According to GGA-PBEsol, BiCaS2Cl in C2/m has a unit-cell volume (20 atoms) of 514.4 Å³ and a volume per atom of 25.72 Å³.